In3GaSb4 in P-43m was studied in HSE06, where its computed band gap equals 0.4 eV.